DFT results

* Ba5Ti2N6 (space group P-1, triclinic): r2SCAN meta-GGA mean Ba Bader volume 26.1 Å³, mean Ti Bader volume 8.8 Å³, mean N Bader volume 18.8 Å³